First-principles data

| formula | space group | functional | remark | result |
|---|---|---|---|---|
| La-Zn-Sn compound LaZnSn | P6_3/mmc | HSE06+SOC | - | undoped Seebeck coefficient (a, 300 K) -16 μV/K; undoped Seebeck coefficient (a, 600 K) -29 μV/K; undoped Seebeck coefficient (a, 900 K) -36 μV/K; undoped Seebeck coefficient (c, 300 K) -22 μV/K; undoped Seebeck coefficient (c, 600 K) -36 μV/K; undoped Seebeck coefficient (c, 900 K) -44 μV/K |
| CaYCuTe3 (calcium yttrium copper telluride) | P2_1/m | r2SCAN+SOC | The undoped crystal's own electrons and holes change the coefficient by 10 μV/K or more up to 10¹⁸ per cm³ at 600 K and up to 10¹⁹ at 900 K, and the second set's often at heavier doping and lower temperature too. Those values, of which some even have their sign reversed, hang on the gap, and on giving electrons and holes the same relaxation time. r2SCAN usually makes a gap too narrow. HSE06 gives these bands a gap of 0.92 eV | undoped Seebeck coefficient (best conducting, 900 K) -12 μV/K; undoped Seebeck coefficient (second, 300 K) -701 μV/K; undoped Seebeck coefficient (second, 600 K) -452 μV/K; undoped Seebeck coefficient (second, 900 K) -346 μV/K |
| As2Te2Se | R-3m | r2SCAN+SOC | The undoped crystal's own electrons and holes change the coefficient by 10 μV/K or more up to 10¹⁸ per cm³ at 600 K and up to 10¹⁹ at 900 K, and the second set's often at heavier doping and lower temperature too. Those values, of which some even have their sign reversed, hang on the gap, and on giving electrons and holes the same relaxation time. r2SCAN usually makes a gap too narrow. HSE06 gives these bands a gap of 0.61 eV | undoped Seebeck coefficient (300 K) -238 μV/K; undoped Seebeck coefficient (600 K) -91 μV/K |
| ilmenite-type CuVO3 | R-3 | HSE06+SOC | - | undoped Seebeck coefficient (a, 900 K) -327 μV/K; undoped Seebeck coefficient (c, 900 K) 52 μV/K |
| SrZnAsF | P4/nmm | r2SCAN+SOC | The undoped crystal's own electrons and holes change the coefficient by 10 μV/K or more up to 10¹⁸ per cm³ at 900 K, and the second set's often at heavier doping and lower temperature too. Those values hang on the gap, and on giving electrons and holes the same relaxation time. r2SCAN usually makes a gap too narrow. HSE06 gives these bands a gap of 1.42 eV | undoped Seebeck coefficient (a, 600 K) -324 μV/K; undoped Seebeck coefficient (a, 900 K) -191 μV/K; undoped Seebeck coefficient (c, 600 K) -857 μV/K; undoped Seebeck coefficient (c, 900 K) -578 μV/K |
| ZrCuGeAs | P4/nmm | r2SCAN+SOC | The undoped crystal's own electrons and holes change the coefficient by 10 μV/K or more up to 10²¹ per cm³ at 300 K, up to 10²¹ at 600 K and up to 10²¹ at 900 K, and the second set's often at heavier doping and lower temperature too. Those values, of which some even have their sign reversed, hang on the overlap, and on giving electrons and holes the same relaxation time. r2SCAN can close a real gap | undoped Seebeck coefficient (a, 600 K) -17 μV/K; undoped Seebeck coefficient (a, 900 K) -17 μV/K; undoped Seebeck coefficient (c, 300 K) -4 μV/K; undoped Seebeck coefficient (c, 600 K) -8 μV/K; undoped Seebeck coefficient (c, 900 K) -10 μV/K |
| hexagonal Ge2Sb2Te5 | P-3m1 | r2SCAN+SOC | The undoped crystal's own electrons and holes change the coefficient by 10 μV/K or more up to 10¹⁸ per cm³ at 300 K, up to 10¹⁹ at 600 K and up to 10²⁰ at 900 K, and the second set's often at heavier doping and lower temperature too. Those values hang on the gap, and on giving electrons and holes the same relaxation time. r2SCAN usually makes a gap too narrow. HSE06 gives these bands a gap of 0.25 eV | undoped Seebeck coefficient (c, 600 K) 253 μV/K |
| As2Te2S | P-1 | HSE06+SOC | - | undoped Seebeck coefficient (best conducting, 600 K) -550 μV/K; undoped Seebeck coefficient (best conducting, 900 K) -413 μV/K; undoped Seebeck coefficient (second, 600 K) 273 μV/K; undoped Seebeck coefficient (second, 900 K) 205 μV/K; undoped Seebeck coefficient (third, 600 K) -200 μV/K; undoped Seebeck coefficient (third, 900 K) -99 μV/K |
| YAsSe | Pnma | r2SCAN+SOC | The undoped crystal's own electrons and holes change the coefficient by 10 μV/K or more up to 10¹⁹ per cm³ at 300 K, up to 10²⁰ at 600 K and up to 10²⁰ at 900 K, and the second set's often at heavier doping and lower temperature too. Those values, of which some even have their sign reversed, hang on the gap, and on giving electrons and holes the same relaxation time. r2SCAN usually makes a gap too narrow | undoped Seebeck coefficient (a, 300 K) 85 μV/K; undoped Seebeck coefficient (a, 600 K) 185 μV/K; undoped Seebeck coefficient (a, 900 K) 262 μV/K; undoped Seebeck coefficient (b, 300 K) -149 μV/K; undoped Seebeck coefficient (b, 600 K) -141 μV/K; undoped Seebeck coefficient (b, 900 K) -148 μV/K |
| Sc2GeTe4 | C2/m | HSE06+SOC | - | undoped Seebeck coefficient (third, 300 K) -429 μV/K; undoped Seebeck coefficient (third, 600 K) -454 μV/K; undoped Seebeck coefficient (third, 900 K) -382 μV/K |
| SrCaS6 | C2 | r2SCAN+SOC | - | undoped Seebeck coefficient (600 K) 271 μV/K; undoped Seebeck coefficient (900 K) 241 μV/K |
| K4P3 | Cmcm | HSE06+SOC | - | undoped Seebeck coefficient (300 K) 0 μV/K; undoped Seebeck coefficient (600 K) 0 μV/K; undoped Seebeck coefficient (900 K) 0 μV/K |
| Tm-Cu-Pb compound TmCuPb | P6_3mc | r2SCAN+SOC | The undoped crystal's own electrons and holes change the coefficient by 10 μV/K or more up to 10²⁰ per cm³ at 300 K, up to 10²¹ at 600 K and up to 10²¹ at 900 K, and the second set's often at heavier doping and lower temperature too. Those values, of which some even have their sign reversed, hang on the overlap, and on giving electrons and holes the same relaxation time. r2SCAN can close a real gap. In the DFT code and without spin-orbit coupling, HSE06 gives these bands no gap | undoped Seebeck coefficient (300 K) -14 μV/K; undoped Seebeck coefficient (600 K) -26 μV/K; undoped Seebeck coefficient (900 K) -33 μV/K |
| ordered In0.5Ga0.5S | I4/mcm | HSE06+SOC | - | undoped Seebeck coefficient (a, 300 K) 104 μV/K; undoped Seebeck coefficient (a, 600 K) 98 μV/K; undoped Seebeck coefficient (a, 900 K) 92 μV/K; undoped Seebeck coefficient (c, 300 K) -106 μV/K; undoped Seebeck coefficient (c, 600 K) -65 μV/K; undoped Seebeck coefficient (c, 900 K) -54 μV/K |
| vacancy-ordered double perovskite Cs2TeI6 | - | r2SCAN+SOC | The undoped crystal's own electrons and holes change the coefficient by 10 μV/K or more up to 10¹⁸ per cm³ at 900 K, and the second set's often at heavier doping and lower temperature too. Those values hang on the gap, and on giving electrons and holes the same relaxation time. r2SCAN usually makes a gap too narrow. HSE06 gives these bands a gap of 1.58 eV | undoped Seebeck coefficient (900 K) -562 μV/K |
| Ag6SbAsS6 | R3 | HSE06+SOC | - | undoped Seebeck coefficient (900 K) -31 μV/K |
| Sc4GeTe4 | C2/m | r2SCAN+SOC | The undoped crystal's own electrons and holes change the coefficient by 10 μV/K or more up to 10²⁰ per cm³ at 300 K, up to 10²⁰ at 600 K and up to 10²⁰ at 900 K, and the second set's often at heavier doping and lower temperature too. Those values, of which some even have their sign reversed, hang on the overlap, and on giving electrons and holes the same relaxation time. r2SCAN can close a real gap. HSE06 gives these bands no gap | undoped Seebeck coefficient (300 K) -21 μV/K; undoped Seebeck coefficient (600 K) -31 μV/K; undoped Seebeck coefficient (900 K) -34 μV/K |
| Ca3AsP | P2_1/c | HSE06+SOC | - | undoped Seebeck coefficient (900 K) 33 μV/K |
| half-Heusler NbRuSb | F-43m | HSE06+SOC | - | undoped Seebeck coefficient (600 K) -270 μV/K; undoped Seebeck coefficient (900 K) -164 μV/K |
| Ag5(PO4)Te | P4/nmm | r2SCAN+SOC | The undoped crystal's own electrons and holes change the coefficient by 10 μV/K or more up to 10¹⁹ per cm³ at 900 K, and the second set's often at heavier doping and lower temperature too. Those values hang on the gap, and on giving electrons and holes the same relaxation time. r2SCAN usually makes a gap too narrow. HSE06 gives these bands a gap of 1.37 eV | undoped Seebeck coefficient (600 K) -79 μV/K; undoped Seebeck coefficient (900 K) -33 μV/K |
| HoPdBi | F-43m | HSE06 | - | undoped Seebeck coefficient (300 K) -26 μV/K; undoped Seebeck coefficient (600 K) 52 μV/K; undoped Seebeck coefficient (900 K) 34 μV/K |
| hP12-WB2 | - | r2SCAN+SOC | The undoped crystal's own electrons and holes change the coefficient by 10 μV/K or more up to 10²¹ per cm³ at 300 K, up to 10²¹ at 600 K and up to 10²¹ at 900 K, and the second set's often at heavier doping and lower temperature too. Those values, of which some even have their sign reversed, hang on the overlap, and on giving electrons and holes the same relaxation time. r2SCAN can close a real gap | undoped Seebeck coefficient (600 K) -5 μV/K; undoped Seebeck coefficient (900 K) -7 μV/K |
| BeGeAsP | Cc | HSE06+SOC | - | undoped Seebeck coefficient (900 K) 62 μV/K |
| Bi2Ge2Se5 | P-3m1 | HSE06+SOC | - | undoped Seebeck coefficient (600 K) 87 μV/K |